{"compound": "BaCu2Sb2Se6", "space_group": "P-1", "method": "r2SCAN+rVV10", "average volume per atom [Å³ per atom]": 30.1}
{"compound": "silicon magnesium oxynitride glass (Si0.54Mg0.46O0.802N0.492)", "method": "r2SCAN+rVV10", "remark": "a learned potential made the glass; this method failed its lab check; its conductivities tend to be low", "thermal conductivity (Allen-Feldman, 100 K) [W m-1 K-1]": 0.527, "thermal conductivity (Allen-Feldman, 150 K) [W m-1 K-1]": 0.796, "thermal conductivity (Allen-Feldman, 200 K) [W m-1 K-1]": 0.987, "thermal conductivity (Allen-Feldman, 250 K) [W m-1 K-1]": 1.12, "thermal conductivity (Allen-Feldman, 400 K) [W m-1 K-1]": 1.34, "thermal conductivity (Allen-Feldman, 500 K) [W m-1 K-1]": 1.42}
{"compound": "KSrYWO6", "space_group": "F-43m", "method": "r2SCAN", "energy separation ΔE to the next valence band [eV]": 0.00}
{"compound": "Al4Co6NbTa", "space_group": "I4/mmm", "system": "(001)-plane biaxial strain: -2.25%", "method": "LDA", "electronic DOS in a window of about ±0.4 eV centered on the Fermi energy [states/eV per atom]": 0.572}